Computed values

- rhombohedral Ni3SiO5 in R-3m, rhombohedral: r2SCAN+U conventional cell volume (hexagonal axes, Z = 24) 2028 Å³
- hexagonal Ga2TeSe in P6_3mc, hexagonal: PET-MAD-S 1.6+D3(BJ) (machine-learned potential) cell volume 435.6 Å³, number of formula units Z 4
- cubic Mg-Hf-Ni-Cu compound MgHfNiCu in F-43m, cubic: DFT-r2SCAN unit cell volume (Z = 4) 241.5 Å³
- IrPdCuAl in F-43m: MACE-MPA-0 (machine-learned potential) volume of the unit cell (Z = 4) 218.4 Å³
- tetragonal ZnGa6SiN8 in P-42m, tetragonal: r2SCAN+D3(BJ)-ATM unit cell volume 176.8 Å³, number of atoms in the cell 16
- Rb2NaYCl6 in Fm-3m: r2SCAN+rVV10 unit cell volume 1171 Å³, number of formula units Z 4, volume per atom 29.27 Å³
- orthorhombic B3Sb2As in Imm2, orthorhombic: DFT (LDA) unit cell volume (Z = 2) 191.8 Å³, volume per atom 15.98 Å³
- cubic Ba-Na-In compound Ba2NaIn in Fm-3m, cubic: r2SCAN+D4 unit cell volume 664.7 Å³, number of formula units Z 4